Computed values

[r2SCAN+rVV10] Cs₃Sn₂I₄Br₃ (Imm2): minimum Sn–Br interatomic distance = 2.89 angstrom, minimum Sn–I interatomic distance = 3.06 angstrom, minimum Cs–I interatomic distance = 3.79 angstrom, minimum Cs–Br interatomic distance = 3.93 angstrom
[DFT (r2SCAN)] Ba₂(O₂)F₂ (C2/m): principal EFG component V_zz at the Ba site = 6.17 ×10²¹ V/m², η of the EFG at Ba = 0.54, magnitude of C_Q(Ba) = 35.2 MHz, highest-frequency Ba NQR line = 18.4 MHz, principal EFG component V_zz at the O site = 29.7 ×10²¹ V/m², η of the EFG at O = 0.10
[hybrid DFT (HSE06)] (NH₄)₂Mn₃(P₂O₇)₂·2H₂O (P2₁/c): theoretical minimum direct band gap = 5.13 eV
[MS-PBEl] Rb2AgAuH6 (I4/mmm) (remark: doubtful: it includes the strain energy of another functional's geometry): ΔE_f = -0.11 eV/atom
[DFT (r2SCAN)] CaCu₄Sb₂ (R-3m): intensity reflection coefficient at 450 nm = 46 %, intensity reflection coefficient at 550 nm = 49 %, intensity reflection coefficient at 633 nm = 48 %, intensity reflection coefficient at 650 nm = 48 %
[DFT (r2SCAN)] SrCu3P2 (C2/m): imaginary part of the interband dielectric function at 3 eV = 11, imaginary part of the interband dielectric function at 5 eV = 8.5
[DFT (r2SCAN)] Ti₂Co₂Sn (R-3m): Curie temp. = 450 K, molecular-field ordering temperature = 607 K, Curie-Weiss temperature θ_CW = 607 K, spin-wave bandwidth = 432 meV
[r2SCAN, Reuss's bound at 300 K] Ca₂Ge₃O₈ (C2/m): bulk modulus in the Reuss approximation at T = 300 K from the r2SCAN meta-GGA = 140.0 GPa
[DFT (r2SCAN)] SrRh₂Ge (Cmcm): C44 = 47.0 GPa, C55 = 57.3 GPa, C66 = 40.9 GPa
[DFT (r2SCAN)] Y₂MgIn₉ (P4/mmm) (remark: metallic, and in good metals electrons carry most of the heat): B/G = 3.92, longitudinal sound velocity = 3.25 km/s, transverse elastic wave velocity v_t = 1.42 km/s, mean sound speed = 1.60 km/s, Debye temp. = 164 K, theoretical minimum κ_L = 0.40 W/m·K
[DFT (r2SCAN)] Ca₄Nb₂O₉ (P-1): hole eff. mass (3° from a) = 4.0 m_0, hole effective mass m_h* at 20° from [010] = 35 m_0
[DFT (LDA)] MoWCoNi (P4/nmm), (1,1) superlattice: mean density of states in a window of roughly ±0.4 eV centred on E_F = 0.871 states/eV per atom, largest local spin magnetic moment μ_spin = 0.000 μ_B
[hybrid DFT (HSE06)] Ti₄ZnInN₂ (P-6m2), S dopant on a N site, substitution level 1/8: energy of substitution = 2.21 eV
[r2SCAN+U] CrSn₂F₁₁ (Iba2): minimum Sn–F interatomic distance = 1.89 angstrom, minimum Cr–F interatomic distance = 1.91 angstrom
[r2SCAN+rVV10] Rb2LiSbBr6 (Fm-3m): minimum Li–Br interatomic distance = 2.67 angstrom, minimum Sb–Br interatomic distance = 2.77 angstrom, minimum Rb–Br interatomic distance = 3.85 angstrom
[HSE06 + spin-orbit coupling] zircon-type HfSiO₄, p-type carriers: 900 K Seebeck coefficient when doped to 1e+18 carriers per cubic centimeter = 826 μV/K, 900 K Seebeck coefficient when doped to 1e+19 carriers per cubic centimeter = 628 μV/K, 900 K Seebeck coefficient when doped to 1e+20 carriers per cubic centimeter = 431 μV/K, 900 K Seebeck coefficient when doped to 1e+21 carriers per cubic centimeter = 245 μV/K
[r2SCAN+rVV10] SbN₂F₅ (Immm): mean atomic volume = 16.3 Å3/atom
[DFT (r2SCAN)] SrPt2CuAl (I-4m2): bare Drude plasma energy = 4.86 eV, smallest principal Drude plasma energy ħω_p = 4.59 eV, energy of the lowest-lying plasmon = 12.82 eV, −ε_1/ε_2 at 633 nm = 0.18, opaque-surface solar absorptance α_sol = 40 %, light transmittance τ_v of a 10 nm layer = 30 %
[hybrid DFT (HSE06)] La2Al2Pb3Ge (P3m1), -0.8% uniaxial strain along [11-20]: mean density of states in a window of roughly ±0.2 eV centred on E_F = 0.423 states/eV per atom, total energy per atom referenced to zero strain = 0.335 meV/atom, axial stress under uniaxial loading (tensile positive) = -0.402 GPa
[hybrid DFT (HSE06)] In₂Se₅ (I4/m): theoretical minimum direct band gap = 2.15 eV, theoretical band gap in the presence of spin-orbit coupling = 1.93 eV
[r2SCAN+rVV10] Rb2ThI4Cl2 (C2/m): average electron effective mass = 2.00 m_0
[DFT (r2SCAN)] Nb5Ga3 (I4/mcm): single-axis rms displacement u_rms (Nb, 298 K) = 0.065 angstrom, single-axis rms displacement u_rms (Ga, 298 K) = 0.071 angstrom
[DFT (r2SCAN)] Cs₂Zr(IO₃)₆ (R-3): principal EFG component V_zz at the Cs site = 4.76 ×10²¹ V/m², η of the EFG at Cs = 0.00, magnitude of C_Q(Cs) = 0.395 MHz, highest-frequency Cs NQR line = 0.085 MHz, principal EFG component V_zz at the Zr site = 0.34 ×10²¹ V/m², η of the EFG at Zr = 0.00
[DFT (r2SCAN)] Cu₃Ag (C2/m): unscreened plasma frequency = 8.44 eV, v_F,rms = 11.3 ×10⁵ m/s, ρ_0 × λ = 7.93 ×10⁻¹⁶ Ω m², min. plasma freq. = 8.23 eV, largest principal value of ω_p = 8.65 eV, figure of merit ρλ along the optimal transport axis = 7.67 ×10⁻¹⁶ Ω m²
[DFT (r2SCAN)] LaRh₂SnP (P4/nmm): worst-axis ρ_0λ = 23.6 ×10⁻¹⁶ Ω m²
[r2SCAN+U] MnIn₂VCl₆ (P-1): principal EFG component V_zz at the Mn site = 1.06 ×10²¹ V/m², η of the EFG at Mn = 0.07, magnitude of C_Q(Mn) = 8.47 MHz, highest-frequency Mn NQR line = 2.54 MHz, principal EFG component V_zz at the In site = -1.71 ×10²¹ V/m², η of the EFG at In = 0.03
[r2SCAN+rVV10] Rb₂TcBr₄Cl₂ (I4/mmm): in-plane (ab) electron effective mass = 3.1 m_0, electron m* (∥ c) = 1.9 m_0
[hybrid DFT (HSE06)] Al₂₅Si₁₂.₅O₆₂.₅ glass, F dopant on an O site (remark: this method failed its lab check; a learned potential made the glass; HSE06 spreads holes too much in silica): σ of ε(0/-1) − E_VBM over sites = 0.96 eV, σ of ε(+1/-1) − E_VBM over sites = 0.45 eV
[r2SCAN+rVV10] (10-2)-oriented Ag₃CuTeS surface (P2₁/m): E_surf = 0.45 J/m²
[r2SCAN+rVV10] La2InSb4 (P-4m2): theoretical band gap = 0.00 eV
[hybrid DFT (HSE06)] ScZrSnC (P-3m1), neutral Sn vacancy, supercell size: 32 atoms, reference: pure elements (remark: doubtful: it includes the strain energy of another functional's geometry): E_form = 2.23 eV
[DFT (r2SCAN)] BaCaAu₂Ga₂ (P-3m1): number of electrons in occupied 4p states per Ga atom = 2.7, centre of gravity of the occupied Ga 4p states with respect to the Fermi energy = -2.12 eV